| formula | space group | system | theory | remark | result |
|---|---|---|---|---|---|
| HgInNpI6 | P312, no. 149 | - | r²SCAN+U | - | Np atomic magnetic moment μ(Np) 3.86 Bohr magnetons |
| Li2Sb | P-62c, no. 190 | - | HSE06 + SOC | - | undoped electrical conductivity over relaxation time at 300 K 270 ×10¹⁸ per Ω m s; undoped electrical conductivity over relaxation time at 600 K 250 ×10¹⁸ per Ω m s; undoped electrical conductivity over relaxation time at 900 K 240 ×10¹⁸ per Ω m s |
| La2YInC | P4/mmm, no. 123 | - | r2SCAN | metallic, and in good metals electrons carry most of the heat | K/G 1.42; longitudinal acoustic velocity 4.58 km s⁻¹; shear sound velocity 2.76 km s⁻¹; vm 3.05 km s⁻¹; θ_Debye 302 K; κ_min 0.62 W/mK |
| cochromite (cobalt chromite) | - | - | HSEsol | - | ε(0) 9.8 |
| In3GaSe4 | R3m | +3% biaxial strain in the (0001) plane | HSE06+D3(BJ) | - | volume 28.0 Å³ per atom |
| KLiO | Cmce, no. 64 | mobile electrons | r²SCAN + SOC | - | maximum PF/τ at 300 K 2.9 ×10¹⁰ W/(m K² s); maximum PF/τ at 600 K 8.0 ×10¹⁰ W/(m K² s); maximum PF/τ at 900 K 14 ×10¹⁰ W/(m K² s) |
| Sc2InAlN4 | P4mm, no. 99 | - | r2SCAN | - | directional harmonic mean hole mass ⟨1/mh*⟩⁻¹ 0.621 m_0 |
| Cs2Sr(N3)4 | Cmcm | - | r2SCAN | - | average partial charge on cesium by Bader partitioning 0.90 e; average partial charge on strontium by Bader partitioning 1.68 e; average partial charge on nitrogen by Bader partitioning -0.29 e |
| Mg2HgCdS4 | I-42m, no. 121 | - | r2SCAN | signs depend on the cell's orientation | SHG coefficient d14 -11.9 pm/V |
| KNaSnS2 | C2/m, no. 12 | - | HSE06 | - | computed energy band gap 2.32 eV |
| BaZn3Ga4 | P4/mmm, no. 123 | - | r2SCAN | doubtful | electronic density of states near the Fermi level (within about 0.4 eV) 0.350 states/eV per atom |
| PbMgMnBr6 | P-31c, no. 163 | - | r²SCAN+U+rVV10 shifted to the HSE06 gap | - | long-wavelength index of refraction 2.04; ε∞ 4.17; index of refraction n for 589 nm light 2.12; long-wavelength Δn 0.001; birefringence (λ = 589 nm) 0.001; Abbe number 18 |